Calculated properties

DFT-r2SCAN gives triclinic CuSbO3F in P-1 a m* of holes at 6° from the c-axis of 8.7 mₑ, a hole effective mass m_h* at 7° from the b* axis of 22 mₑ and a hole effective mass m_h* at 5° from [100] of 50 mₑ. r2SCAN+U gives tetragonal Sr7Cu8GeO16 in I4mm a net magnetization of 0.0 Bohr magnetons per atom. DFT-r2SCAN predicts that cubic Sr2Ca6Pd in Fm-3m has a D(E_F) of 0.57 per eV per atom. r2SCAN+rVV10 predicts that the berlinite-type AlPO4(10−12)/Pt(111) interface has a film–substrate separation of 2.16 Å.